CaSrBa2Sb2O (Immm, #71), 121Sb nuclear gamma resonance (NGR) spectrum; r2SCAN+rVV10; chemical isomer shift of antimony with respect to InSb: 1.51 mm/s; antimony nuclear quadrupole coupling e²Qq: 1.82 mm/s; principal component of the electric field gradient at the antimony site: -4.16 ×10²¹ V/m²; ηQ(Sb): 0.55